When IrLi (P-6m2) is calculated with r2SCAN meta-GGA, the unit cell volume is 26.54 Å³ and the number of atoms in the cell is 2.

We ran DFT (PBE) on NiCo2Dy (R-3m) and found that its unit cell volume (hexagonal axes) is 516.2 Å³ and its number of atoms in the cell is 36.

When WTi7Lu15LiO40 (P1) is calculated with r2SCANh, the volume of the unit cell (64 atoms) is 891.5 Å³ and the volume per atom is 13.93 Å³.

When AgLa (Pm-3m) is calculated with DFT (PBEsol), the unit cell volume (2 atoms) is 52.79 Å³ and the volume per atom is 26.39 Å³.